## Mo-Ir compound Mo<sub>2</sub>Ir [P-6m2, hexagonal]
GGA-PBEsol results
atomic volume: 14.9 Å³ per atom